Computed values

[DFT-HSE06] a-O-Al-Hf (25 at.% Al and 12.5 at.% Hf, balance O), Lu(Hf), mean over sites (remark: this method missed its lab check; a learned potential made the glass): vertical charge transition level above the VBM, charge 0 to -1 = 2.63 eV, vertical defect level below Ec, charge state 0 to -1 = 3.05 eV